formula  space group  method  result
stannic oxide (SnO2)  P3221  GGA-PBEsol  unit cell volume 148.1 Å³; number of formula units Z 3
ordered GaP0.875Sb0.125  Cm  PBE+D3(BJ)  unit cell volume (32 atoms) 688.9 Å³
HfPd5  Cmmm  SevenNet-l3i5 (machine-learned potential)  unit cell volume (12 atoms) 192.0 Å³
Ni2NbSn  Fm-3m  BLYP  unit cell volume 249.8 Å³; number of formula units Z 4
LiThON  R-3m  r²SCAN  unit cell volume (hexagonal axes, 24 atoms) 333.8 Å³
Mg2Sn2(TeO4)(SO4)5  P1  r2SCANh  unit cell volume (34 atoms) 471.2 Å³; volume per atom 13.86 Å³
NaLa2FeO6  R-3  SevenNet-l3i5 (machine-learned potential)  unit cell volume (hexagonal axes, Z = 3) 389.8 Å³
Na2MgI4  I4/mmm  r²SCAN  unit cell volume 541.8 Å³; number of formula units Z 2; volume per atom 38.70 Å³
V3Au  P4/nmm  r²SCAN  unit cell volume (Z = 2) 116.7 Å³
BaIn2O4  P21/c  r²SCAN  unit cell volume 832.7 Å³; number of atoms in the cell 56
IrRh5Pt2Al8  Fmmm  HSE  unit cell volume 861.3 Å³; number of formula units Z 4
B2AsN  P-4m2  PBEsol+D3(BJ)  unit cell volume 37.07 Å³; number of atoms in the cell 4; volume per atom 9.268 Å³
YNi3Cu2  P6/mmm  GGA-PBEsol  unit cell volume (Z = 1) 80.67 Å³
Mo2NbCN2  I4mm  GGA-PBEsol  unit cell volume 127.1 Å³; number of formula units Z 2; volume per atom 10.59 Å³
Pa6P2Te3S  C2/m  r2SCAN+rVV10  unit cell volume 595.7 Å³; number of formula units Z 2
ZrNi5  Cmmm  r2SCAN+SOC  unit cell volume (Z = 2) 144.4 Å³
CuScSe2  P3m1  HSE  unit cell volume (4 atoms) 103.9 Å³; volume per atom 25.98 Å³
GaSb3N4  P-43m  GGA-PBE  unit cell volume (Z = 1) 137.0 Å³
Li2CuSn  F-43m  GGA-PBEsol  unit cell volume (16 atoms) 240.1 Å³
pentlandite nonacobalt octasulfide  -  DFT-LDA  unit cell volume (Z = 4) 878.0 Å³; volume per atom 12.91 Å³
SbAlSe3  R3m  r2SCAN+D3(BJ)  unit cell volume (hexagonal axes, 15 atoms) 359.4 Å³
MgCd3HgSeTe4  Cm  HSE  unit cell volume 674.6 Å³; number of atoms in the cell 20
Li2HgSiS2Se2  Ama2  GGA-PBEsol  unit cell volume (Z = 4) 712.5 Å³
iron sesquioxide (Fe2O3)  R-3c  GGA-PBEsol  unit cell volume (hexagonal axes, 30 atoms) 253.9 Å³